First-principles data

trigonal CeMgInBr6 in P-31c, No. 163 / r2SCAN+U / depth of the other spin channel's band edge below the valence band maximum: 0.15 eV / opposite-spin CBM relative to the overall CBM: 0.85 eV
triclinic Ba2Cu2F7 in P-1, No. 2 / r2SCAN+U / depth of the other spin channel's band edge below the valence band maximum: 1.89 eV / opposite-spin CBM relative to the overall CBM: 1.96 eV
monoclinic KHgPdF6 in C2, No. 5 / r²SCAN / depth of the other spin channel's band edge below the valence band maximum: 0.93 eV / opposite-spin CBM relative to the overall CBM: 0.32 eV
trigonal GdCoTeO6 in P-31c, No. 163 / r2SCAN+U / depth of the other spin channel's band edge below the valence band maximum: 0.03 eV / opposite-spin CBM relative to the overall CBM: 0.04 eV
Cs2RbTiCl6 in C2/m / r2SCAN+U+rVV10 / depth of the other spin channel's band edge below the valence band maximum: 1.85 eV / opposite-spin CBM relative to the overall CBM: 0.63 eV
trigonal KPbCeBr6 in P-31c, No. 163 / r2SCAN+U / depth of the other spin channel's band edge below the valence band maximum: 1.07 eV / opposite-spin CBM relative to the overall CBM: 0.83 eV
CsRb2V3F12 in P-1 / r2SCAN+U / depth of the other spin channel's band edge below the valence band maximum: 3.06 eV / opposite-spin CBM relative to the overall CBM: 1.23 eV
monoclinic Rb2AmBr6 in C2/m, No. 12 / r2SCAN+rVV10 / depth of the other spin channel's band edge below the valence band maximum: 0.37 eV / opposite-spin CBM relative to the overall CBM: 2.55 eV
triclinic Fr2KGdF6 in P-1, No. 2 / r²SCAN / depth of the other spin channel's band edge below the valence band maximum: 0.91 eV / opposite-spin CBM relative to the overall CBM: 0.06 eV
monoclinic RbCeP2S6 in P2_1/c, No. 14 / r2SCAN+rVV10 / depth of the other spin channel's band edge below the valence band maximum: 1.10 eV / opposite-spin CBM relative to the overall CBM: 0.80 eV
tetragonal Cs3CoCl5 in I4/mcm, No. 140 / r2SCAN+U+rVV10 / depth of the other spin channel's band edge below the valence band maximum: 0.06 eV / opposite-spin CBM relative to the overall CBM: 1.58 eV
Na2Ce2TiSiO6(CO3)2 in P-1 / r2SCAN+U / depth of the other spin channel's band edge below the valence band maximum: 2.43 eV / opposite-spin CBM relative to the overall CBM: 0.02 eV
hexagonal Cu2U3Se7 in P6_3, No. 173 / r²SCAN / depth of the other spin channel's band edge below the valence band maximum: 0.04 eV / opposite-spin CBM relative to the overall CBM: 0.79 eV
alpha-VO(TeO3) / r2SCAN+U / depth of the other spin channel's band edge below the valence band maximum: 1.24 eV / opposite-spin CBM relative to the overall CBM: 0.65 eV
triclinic C26H24Cl2CoN4O8 in P-1, No. 2 / r2SCAN+rVV10 / depth of the other spin channel's band edge below the valence band maximum: 0.21 eV / opposite-spin CBM relative to the overall CBM: 0.01 eV
monoclinic ordered GdI0.5Cl2.5 in Pm, No. 6 / r2SCAN+rVV10 / depth of the other spin channel's band edge below the valence band maximum: 0.02 eV / opposite-spin CBM relative to the overall CBM: 0.62 eV
rhombohedral NaSr3UO6 in R-3c, No. 167 / r2SCAN+U / depth of the other spin channel's band edge below the valence band maximum: 1.44 eV / opposite-spin CBM relative to the overall CBM: 0.21 eV
triclinic Na6RuF12 in P-1, No. 2 / r²SCAN / depth of the other spin channel's band edge below the valence band maximum: 0.04 eV / opposite-spin CBM relative to the overall CBM: 2.31 eV
Li3Ni4O8 in C2/m / r2SCAN+U / depth of the other spin channel's band edge below the valence band maximum: 0.00 eV / opposite-spin CBM relative to the overall CBM: 0.40 eV
monoclinic RbAmGeS4 in P2_1, No. 4 / r2SCAN+rVV10 / depth of the other spin channel's band edge below the valence band maximum: 0.60 eV / opposite-spin CBM relative to the overall CBM: 2.10 eV
monoclinic CaLaCrSnO6 in Pc, No. 7 / r2SCAN+U / depth of the other spin channel's band edge below the valence band maximum: 1.26 eV / opposite-spin CBM relative to the overall CBM: 0.64 eV
CoFeAm2O6 in P21/c / r2SCAN+U / depth of the other spin channel's band edge below the valence band maximum: 1.66 eV / opposite-spin CBM relative to the overall CBM: 0.70 eV